Simulation summary

Fr2H6Hf in #164 by SCAN → volume of the conventional unit cell (9 atoms) 184.7 Å³
Pt2Sb2Sr in #129 by r2SCAN meta-GGA → conventional cell volume (10 atoms) 234.1 Å³
Au4Pt5 in #139 by EAM (force field) → unit cell volume (18 atoms) 305.8 Å³
BiSeTeTl in #160 by GGA-PBEsol → unit cell volume (hexagonal axes) 374.8 Å³, number of formula units Z 3